Simulation summary

With r2SCAN+D3(BJ), we obtain for tetragonal NaCuBi2O2S2 in P-4m2, no. 115 a cell volume of 134.4 Å³ and a number of atoms in the cell of 8. With r²SCAN, we obtain for Ca2Rh5Ge4 in Fmmm a cell volume V of 796.8 Å³ and a number of atoms in the cell of 44. With r2SCAN+rVV10, we obtain for monoclinic HgCd2Te3 in Cc, no. 9 a unit cell volume (24 atoms) of 831.4 Å³ and a volume per atom of 34.64 Å³. Calculations on tetragonal Sr4CdTl3 in I4/mmm, no. 139 with r²SCAN yield a unit cell volume (Z = 2) of 534.7 Å³ and a volume per atom of 33.42 Å³. Calculations on orthorhombic YRh2B2 in Fddd, no. 70 with PBEsol yield a unit cell volume (Z = 8) of 559.9 Å³. Calculations on orthorhombic InAlO3 in Imma, no. 74 with SevenNet-l3i5+D3(BJ) (machine-learned potential) yield a conventional cell volume (Z = 4) of 201.4 Å³. With r²SCAN, we obtain for tetragonal MgRuGe in I4mm, no. 107 a volume of the conventional unit cell of 91.14 Å³ and a number of formula units Z of 2. Calculations on trigonal HfTi2ZrN4 in P3m1, no. 156 with mBEEF yield a cell volume V of 84.62 Å³ and a number of formula units Z of 1. With MACE-MPA-0 (machine-learned potential), we obtain for tetragonal Na2FeSnSe4 in I-4, no. 82 (remark: not the ground state) a volume of the unit cell of 460.3 Å³ and a number of formula units Z of 2. Calculations on monoclinic Sc2MoAlGa2 in C2/m, no. 12 with r²SCAN yield a cell volume V (Z = 2) of 211.5 Å³ and a volume per atom of 17.63 Å³. With PBEsol, we obtain for monoclinic Sn2Si5C in Pm, no. 6 a volume of the conventional unit cell (8 atoms) of 162.7 Å³. With HSE06, we obtain for orthorhombic MgBeGeO4 in Pnma, no. 62 a unit cell volume of 257.3 Å³ and a number of formula units Z of 4. Calculations on CuY2PSe2 in I-4m2 with SevenNet-0 (machine-learned potential) yield a unit cell volume of 350.2 Å³, a number of atoms in the cell of 12 and a volume per atom of 29.18 Å³. Calculations on NaSbSSe in R3m with PBEsol yield a conventional cell volume (hexagonal axes) of 290.6 Å³ and a number of formula units Z of 3. Calculations on L12 Mn3Ir in Pm-3m with vdW-DF3-opt2 yield a unit cell volume of 48.56 Å³ and a number of formula units Z of 1. Calculations on monoclinic Na5US5 in C2/m, no. 12 with r²SCAN yield a unit cell volume (22 atoms) of 535.7 Å³. Calculations on tetragonal TiPt4Al3 in P4/mmm, no. 123 with HSEsol yield a unit cell volume of 115.6 Å³, a number of atoms in the cell of 8 and a volume per atom of 14.45 Å³. With r²SCAN, we obtain for KAuGe2 in P4/mmm a cell volume of 175.0 Å³ and a number of formula units Z of 1. Calculations on hexagonal Co2Br3I in P-6m2, no. 187 with LDA yield a unit cell volume of 139.3 Å³, a number of atoms in the cell of 6 and a volume per atom of 23.21 Å³. With r2SCAN+U, we obtain for rhombohedral Ca2ZnFeO6 in R-3, no. 148 a cell volume V (hexagonal axes, 30 atoms) of 324.9 Å³ and a volume per atom of 10.83 Å³. With PET-OMAD-S+D3(BJ) (machine-learned potential), we obtain for rhombohedral CdZnTe2 in R3m, no. 160 a cell volume V (hexagonal axes, 12 atoms) of 358.7 Å³. Calculations on rhombohedral NbMoS4 in R3m, no. 160 with GFN1-xTB (tight binding) yield a volume of the conventional unit cell (hexagonal axes) of 301.8 Å³ and a number of atoms in the cell of 18. With r²SCAN, we obtain for tetragonal La2Zn7Ga in P4mm, no. 99 a unit cell volume (Z = 1) of 193.8 Å³ and a volume per atom of 19.38 Å³. Calculations on HfZrAg in I4mm with PBEsol yield a unit cell volume (6 atoms) of 121.5 Å³ and a volume per atom of 20.25 Å³.